Computed values

DFT-PBEsol gives Al1 Cu1 Se2 [Pmn2<sub>1</sub>] a unit cell volume (Z = 2) of 172.1 Å³.
r2SCAN+rVV10 predicts that I2 O1 Ra2 [Ibam] has a unit cell volume of 762.6 Å³ and a number of formula units Z of 4.
DFT (LDA) gives L12 LuPd<sub>3</sub> a cell volume V (4 atoms) of 62.93 Å³.
DFT-r2SCAN gives Hf1 O8 Si2 Sn1 [I-4m2] a conventional cell volume of 256.8 Å³ and a number of formula units Z of 2.
DFT-r2SCAN predicts that Ti6O2N [P-31m] has a conventional cell volume of 109.0 Å³, a number of formula units Z of 1 and a volume per atom of 12.11 Å³.
DFT-r2SCAN gives Zr2OS3 [C2/m] a cell volume of 454.8 Å³ and a number of formula units Z of 4.
DFT (LDA) predicts that Ag1 Ga1 O2 [C2/m] has a cell volume V of 93.65 Å³ and a number of atoms in the cell of 8.
PET-MAD-S 1.6 (machine-learned potential) predicts that Hf1 N1 Sc1 Ti1 [P-3m1] has a unit-cell volume of 128.2 Å³ and a number of atoms in the cell of 8.
revPBE gives half-Heusler TiCoSb [F-43m] a conventional cell volume of 208.3 Å³, a number of atoms in the cell of 12 and a volume per atom of 17.36 Å³.
revTPSS gives alpha-TiPt a unit cell volume (Z = 2) of 60.72 Å³ and a volume per atom of 15.18 Å³.
DFT-r2SCAN gives Li1 Lu3 O4 [Pm-3m] a volume of the unit cell of 95.36 Å³, a number of formula units Z of 1 and a volume per atom of 11.92 Å³.
r2SCAN+rVV10 predicts that SiCH2Cl2 [Cc] has a cell volume V of 385.4 Å³ and a number of formula units Z of 4.
r2SCAN+D4 gives C2 Cl2 F1 N1 S1 [P2<sub>1</sub>2<sub>1</sub>2<sub>1</sub>] a conventional cell volume (Z = 4) of 555.5 Å³.
DFT-r2SCAN predicts that InPd2SbBi [C2/m] has a volume of the unit cell (Z = 4) of 455.0 Å³ and a volume per atom of 22.75 Å³.
r2SCAN+rVV10 predicts that Pd1 Yb1 [P2<sub>1</sub>3] has a cell volume of 167.4 Å³, a number of formula units Z of 4 and a volume per atom of 20.93 Å³.
revPBE+D3 gives HfAu [P4/nmm] a unit cell volume (4 atoms) of 75.24 Å³.
r2SCAN+rVV10 predicts that Cd1 Cu2 S3 Se1 Si1 [Cm] has a cell volume (16 atoms) of 313.8 Å³.
PET-OMAD-S (machine-learned potential) predicts that CuGeSb [P213] has a unit cell volume of 228.5 Å³, a number of formula units Z of 4 and a volume per atom of 19.04 Å³.
r2SCAN+rVV10 gives Br1 Cs2 N3 [I4/mmm] a unit cell volume of 329.9 Å³ and a number of formula units Z of 2.
DFT-r2SCAN predicts that Cs3 F2 H1 [P-3m1] has a unit cell volume (Z = 1) of 171.5 Å³ and a volume per atom of 28.59 Å³.
r2SCAN+U predicts that AmV2O5 [Pmmn] has a unit-cell volume of 208.2 Å³ and a number of atoms in the cell of 16.
DFT-PBE gives Ga2 In2 P1 Sb3 [R3m] a conventional cell volume (hexagonal axes) of 738.7 Å³ and a number of atoms in the cell of 24.
DFT-r2SCAN predicts that Sr2Pd4Tl3 [Cmce] has a unit-cell volume of 819.4 Å³ and a number of formula units Z of 4.
DFT-r2SCAN gives CsKV2S6 [P1] a volume of the unit cell (10 atoms) of 266.2 Å³.